CsCl-type LuZn by r2SCAN -> mean Bader basin volume (Lu) 16.7 Å³, mean Bader basin volume (Zn) 24.8 Å³
TlCrP2O7 in P21/c, at 300 K by r²SCAN+U -> frequency below which heat is carried in 100 nm grains (50%) 114 cm-1, frequency below which heat is carried in 100 nm grains (90%) 355 cm-1
cadmium zinc sulfide (CdZn2S3) in No. 119, (001) plane strained biaxially by +0.75% by PET-OMAD-S (machine-learned potential) -> volume 21.0 Å³/atom
DyTi2Ga4 in I4/mmm by r2SCAN -> bulk modulus 103 GPa
Zr7Pt10 in Cmce, (310) surface by r2SCAN -> surface energy 2.01 J/m2
titanium carbide (Ti8C5) in No. 166 by r2SCAN -> resistivity at 300 K (a) 41 μΩ cm, resistivity at 300 K (c) 50 μΩ cm
CaB2S4 in No. 9, neutral vacant S site (site 2 of 4), 42 atoms/cell by r2SCAN -> calculated widest gap near the Fermi level 2.735 eV, calculated gap between filled and empty levels 2.735 eV
BaMn2(PO4)2 in No. 5 by HSE06 -> calculated least direct gap 4.61 eV
iron chromium bromide (Fe2CrBr8) in No. 8 by r²SCAN+U+rVV10 -> hole mass (along c) 7.2 m_e
Cu-Zn compound Cu3Zn in No. 221 by r2SCAN -> formation energy -0.08 eV/atom [expt.: Cu3Zn (phase not stated): formation enthalpy -30.1 kJ/mol, or -0.0781 eV/atom (298 K)]
HfTiPd2Ni2Al2 in No. 31, (001) plane strained biaxially by +1% by PBEsol -> volume 14.4 Å³/atom
YMnScGaO6 in No. 157 by r2SCAN (remark: the magnetic order is undecided) -> magnetic moment 0.13 μB/atom
trigonal BaMg2Sb2 (0001) covered by wurtzite-stannite Cu2HgSiSe4 (110) by r²SCAN+rVV10 with HSE06 band edges -> valence offset (film less substrate) -0.541 eV, conduction offset (film less substrate) -0.667 eV
La-Ag-Ga compound La4AgGa3 in No. 123 by r2SCAN -> colour CIELAB (L*) 81, colour CIELAB (a*) -1, colour CIELAB (b*) 1, colour CIELAB (C*) 2
nickel scandium fluoride (NiScF5) in No. 15 by r²SCAN+U -> elastic constant (C11) 229 GPa, elastic constant (C12) 43.9 GPa, elastic constant (C13) 71.1 GPa, elastic constant (C22) 196 GPa, elastic constant (C23) 87.2 GPa, elastic constant (C33) 156 GPa
Ba2La2CoW2O12 in No. 166 by r²SCAN+U -> other spins edge below the valence band top 0.33 eV, other spins edge above the conduction band bottom 0.14 eV
sodium nickel fluoride (NaNiF3) in No. 62 by r²SCAN+U shifted to the HSE06 gap -> onset of direct absorption at 1 per μm 6.52 eV, calculated onset above band gap 0.24 eV, onset of direct absorption at 10 per μm 6.64 eV, direct absorption at 589 nm 0.00 per μm, efficiency of an ideal solar cell 0.5 μm thick by direct absorption 0.0 %
niobium platinum silicide (NbPtSi) in No. 62, (0 1 0) surface, d_slab = 5.7 Å by HISS -> density of states within about 0.2 eV of the Fermi level 0.475 states/eV per atom
Hf-Zr-Co-Zn compound HfZrCo2Zn in No. 44 by PBEsol+DMFT -> largest lasting moment of a d shell in the paramagnet 0.134 μB, largest instantaneous moment of a d shell 1.421 μB, mass enhancement of the quasiparticles 1.194
CsAgH2I4 in I222 by r²SCAN+rVV10 -> nearest neighbours (H–I) 1.92 Å, nearest neighbours (Ag–I) 2.85 Å, nearest neighbours (Cs–I) 3.85 Å
Ba-Zn-In compound Ba4Zn2In in No. 166 by r2SCAN -> magnetic moment 0.09 μB/atom
Ge2SnTe2S2 in No. 8 by PBEsol -> bulk modulus 41 GPa
lanthanum copper manganese sulfide (La2CuMnS5) in No. 36 by HSE06 -> calculated band gap 0.00 eV
zircon-type ScAsO4, O self-interstitial by r²SCAN with HSE06 band edges (remark: further charges may be stable) -> unpaired electrons (charge +3) 1, unpaired electrons (charge +2) 2, unpaired electrons (charge +1) 1, unpaired electrons (charge 0) 0.00, unpaired electrons (charge -2) 0.00
Cd5TeSe4 in No. 156, vacant Se site, position 1a, x/a = 0, y/b = 0, z/c = 0.12 by r²SCAN+rVV10 with HSE06 band edges (remark: further charges may be stable) -> emission width at 300 K (hole capture at charge +1) 0.29 eV
Mg-In compound Mg5In in No. 8 by r2SCAN -> resistivity times mean free path along worst axis 13.4 ×10⁻¹⁶ Ω m²
barium zinc vanadium fluoride (BaZnVF7) in No. 14 by r²SCAN+U -> bulk over shear modulus 2.27, longitudinal sound speed 4.66 km/s, transverse sound speed 2.45 km/s, mean sound speed 2.74 km/s, Debye temperature 346 K, minimum lattice thermal conductivity 0.95 W/(m K)
LaSnSbO6 in No. 149 by PET-MAD-S 1.6 (machine-learned potential) -> elastic constant C44 61.81 GPa, Poisson's ratio (Hill average) 0.305, longitudinal speed of sound in a polycrystal 5.885 km/s, transverse speed of sound in a polycrystal 3.117 km/s, elastic Debye temperature 427.2 K
Li2Pt(IO3)6 in P3, Zn on Li's site, site 1a at 0 0 0 by r²SCAN with HSE06 band edges -> transition level above valence band (+1/0) 2.31 eV, transition level below conduction band (+1/0) 1.23 eV
Fr3Mg2F7 in I4/mmm by r2SCAN -> electron density of states mass 0.41 m_e, effective density of conduction states at 300 K 6.7e+18 per cm³, distance to the next conduction band 0.75 eV, hole mass 2.8 m_e, hole density of states mass 11 m_e, effective density of valence states at 300 K 9.5e+20 per cm³
PdSi2P3 in No. 44 by r2SCAN -> nearest neighbours (Si–P) 2.25 Å, nearest neighbours (Pd–P) 2.29 Å
wurtzite AlSb, temperature: 300, bands: hse06, carriers: holes, doping: 19 by strained cells' levels (r²SCAN, without spin-orbit coupling) -> holes' deformation potential 3.0 eV